Calculated properties

Ga3P2N in Cc, -0.8% axial strain in the [010] direction by PBE => longest P bond length in the first coordination shell 2.411 Å, mean strain normal to the load axis 0.193 %